Computed values

Calculations on In3AsSe3 [Cm, monoclinic] with r2SCAN+rVV10 yield a bulk over shear modulus of 1.97, a longitudinal sound speed of 3.23 km/s, a transverse sound speed of 1.78 km/s, a mean sound speed of 1.98 km/s, a Debye temperature of 192 K and a minimum lattice thermal conductivity of 0.40 W/(m K).
Calculations on Sb4Te3Se3 [Cm] with r2SCAN+rVV10 yield a bulk over shear modulus of 1.58, a longitudinal sound speed of 3.10 km/s, a transverse sound speed of 1.82 km/s, a mean sound speed of 2.01 km/s, a Debye temperature of 193 K and a minimum lattice thermal conductivity of 0.39 W/(m K).
Calculations on Tl4CdI6 [P4/mnc, tetragonal] with r2SCAN+rVV10 yield a bulk over shear modulus of 1.85, a longitudinal sound speed of 2.17 km/s, a transverse sound speed of 1.22 km/s, a mean sound speed of 1.36 km/s, a Debye temperature of 122 K and a minimum lattice thermal conductivity of 0.23 W/(m K).
With r2SCAN meta-GGA, we obtain for Ta5Pt [C2/m] (remark: metallic, and in good metals electrons carry most of the heat) a bulk over shear modulus of 2.75, a longitudinal sound speed of 4.39 km/s, a transverse sound speed of 2.17 km/s, a mean sound speed of 2.44 km/s, a Debye temperature of 280 K and a minimum lattice thermal conductivity of 0.72 W/(m K).
Calculations on C4H9ClO2S [P21/c] with r2SCAN+rVV10 yield a bulk over shear modulus of 2.32, a longitudinal sound speed of 3.69 km/s, a transverse sound speed of 1.93 km/s, a mean sound speed of 2.16 km/s, a Debye temperature of 299 K and a minimum lattice thermal conductivity of 0.91 W/(m K).
Calculations on benzene I (C6H6) with r2SCAN+rVV10 yield a bulk over shear modulus of 2.09, a longitudinal sound speed of 3.68 km/s, a transverse sound speed of 1.99 km/s, a mean sound speed of 2.22 km/s, a Debye temperature of 315 K and a minimum lattice thermal conductivity of 0.97 W/(m K).
Calculations on YRhAl4Ge2 [R-3m] with r2SCAN meta-GGA (remark: metallic, and in good metals electrons carry most of the heat) yield a bulk over shear modulus of 1.77, a longitudinal sound speed of 5.92 km/s, a transverse sound speed of 3.36 km/s, a mean sound speed of 3.74 km/s, a Debye temperature of 416 K and a minimum lattice thermal conductivity of 0.98 W/(m K).
Calculations on C12H38B4N2O6 [P-1, triclinic] with r2SCAN+rVV10 yield a bulk over shear modulus of 2.04, a longitudinal sound speed of 3.96 km/s, a transverse sound speed of 2.15 km/s, a mean sound speed of 2.40 km/s, a Debye temperature of 360 K and a minimum lattice thermal conductivity of 1.2 W/(m K).
Calculations on Rb4NaHg3F12 [Im-3m] with r2SCAN meta-GGA (remark: metallic, and in good metals electrons carry most of the heat) yield a bulk over shear modulus of 3.03, a longitudinal sound speed of 3.52 km/s, a transverse sound speed of 1.69 km/s, a mean sound speed of 1.90 km/s, a Debye temperature of 216 K and a minimum lattice thermal conductivity of 0.56 W/(m K).
With r2SCAN meta-GGA, we obtain for LaCo3Si2 [P6/mmm, hexagonal] (remark: metallic, and in good metals electrons carry most of the heat) a bulk over shear modulus of 1.67, a longitudinal sound speed of 6.39 km/s, a transverse sound speed of 3.69 km/s, a mean sound speed of 4.09 km/s, a Debye temperature of 503 K and a minimum lattice thermal conductivity of 1.3 W/(m K).
Calculations on Cu2FeSbO6 [P1, triclinic] with r2SCAN+U yield a bulk over shear modulus of 2.57, a longitudinal sound speed of 6.56 km/s, a transverse sound speed of 3.32 km/s, a mean sound speed of 3.73 km/s, a Debye temperature of 505 K and a minimum lattice thermal conductivity of 1.5 W/(m K).
Calculations on V2Rh3Pt3 [Pm] with r2SCAN meta-GGA (remark: metallic, and in good metals electrons carry most of the heat) yield a bulk over shear modulus of 2.43, a longitudinal sound speed of 5.22 km/s, a transverse sound speed of 2.69 km/s, a mean sound speed of 3.02 km/s, a Debye temperature of 372 K and a minimum lattice thermal conductivity of 1.0 W/(m K).
With r2SCAN meta-GGA, we obtain for ordered Ta1.8Nb0.2O5 [I-4, tetragonal] a bulk over shear modulus of 2.42, a longitudinal sound speed of 6.21 km/s, a transverse sound speed of 3.20 km/s, a mean sound speed of 3.59 km/s, a Debye temperature of 447 K and a minimum lattice thermal conductivity of 1.2 W/(m K).
With r2SCAN meta-GGA, we obtain for ErCdGa [P-62m, hexagonal] (remark: metallic, and in good metals electrons carry most of the heat) a bulk over shear modulus of 1.38, a longitudinal sound speed of 4.13 km/s, a transverse sound speed of 2.51 km/s, a mean sound speed of 2.77 km/s, a Debye temperature of 297 K and a minimum lattice thermal conductivity of 0.66 W/(m K).
Calculations on Ta3Co3N [Fd-3m] with r2SCAN meta-GGA (remark: metallic, and in good metals electrons carry most of the heat) yield a bulk over shear modulus of 2.56, a longitudinal sound speed of 5.20 km/s, a transverse sound speed of 2.64 km/s, a mean sound speed of 2.96 km/s, a Debye temperature of 377 K and a minimum lattice thermal conductivity of 1.1 W/(m K).
Calculations on TaRhPt2 [Amm2, orthorhombic] with r2SCAN meta-GGA (remark: metallic, and in good metals electrons carry most of the heat) yield a bulk over shear modulus of 2.52, a longitudinal sound speed of 4.89 km/s, a transverse sound speed of 2.49 km/s, a mean sound speed of 2.79 km/s, a Debye temperature of 335 K and a minimum lattice thermal conductivity of 0.90 W/(m K).
With r2SCAN meta-GGA, we obtain for LaMnFeSi2 [I-4m2, tetragonal] (remark: metallic, and in good metals electrons carry most of the heat) a bulk over shear modulus of 1.27, a longitudinal sound speed of 5.72 km/s, a transverse sound speed of 3.54 km/s, a mean sound speed of 3.91 km/s, a Debye temperature of 447 K and a minimum lattice thermal conductivity of 1.0 W/(m K).
With r2SCAN meta-GGA, we obtain for Au4Si [C222_1, orthorhombic] (remark: metallic, and in good metals electrons carry most of the heat) a bulk over shear modulus of 4.91, a longitudinal sound speed of 3.22 km/s, a transverse sound speed of 1.29 km/s, a mean sound speed of 1.46 km/s, a Debye temperature of 165 K and a minimum lattice thermal conductivity of 0.46 W/(m K).
Calculations on WTe3O12 [P2] with r2SCAN meta-GGA yield a bulk over shear modulus of 2.16, a longitudinal sound speed of 4.76 km/s, a transverse sound speed of 2.55 km/s, a mean sound speed of 2.84 km/s, a Debye temperature of 358 K and a minimum lattice thermal conductivity of 0.98 W/(m K).
Calculations on SrAuGa2Ge [Imm2, orthorhombic] with r2SCAN meta-GGA (remark: metallic, and in good metals electrons carry most of the heat) yield a bulk over shear modulus of 3.41, a longitudinal sound speed of 3.51 km/s, a transverse sound speed of 1.61 km/s, a mean sound speed of 1.81 km/s, a Debye temperature of 194 K and a minimum lattice thermal conductivity of 0.49 W/(m K).
With r2SCAN meta-GGA, we obtain for La2In3Sn3 [Pmmm] (remark: metallic, and in good metals electrons carry most of the heat) a bulk over shear modulus of 2.20, a longitudinal sound speed of 3.52 km/s, a transverse sound speed of 1.87 km/s, a mean sound speed of 2.09 km/s, a Debye temperature of 206 K and a minimum lattice thermal conductivity of 0.44 W/(m K).
With r2SCAN meta-GGA, we obtain for Ba2Ti6O11N2 [Cm, monoclinic] a bulk over shear modulus of 1.98, a longitudinal sound speed of 7.16 km/s, a transverse sound speed of 3.94 km/s, a mean sound speed of 4.39 km/s, a Debye temperature of 558 K and a minimum lattice thermal conductivity of 1.5 W/(m K).
With r2SCAN meta-GGA, we obtain for Y6SeS5 [C2/m] (remark: metallic, and in good metals electrons carry most of the heat) a bulk over shear modulus of 2.03, a longitudinal sound speed of 5.60 km/s, a transverse sound speed of 3.05 km/s, a mean sound speed of 3.41 km/s, a Debye temperature of 364 K and a minimum lattice thermal conductivity of 0.84 W/(m K).
With r2SCAN meta-GGA, we obtain for Nb12IrSn3 [Pmmm, orthorhombic] (remark: metallic, and in good metals electrons carry most of the heat) a bulk over shear modulus of 2.46, a longitudinal sound speed of 5.47 km/s, a transverse sound speed of 2.81 km/s, a mean sound speed of 3.15 km/s, a Debye temperature of 356 K and a minimum lattice thermal conductivity of 0.89 W/(m K).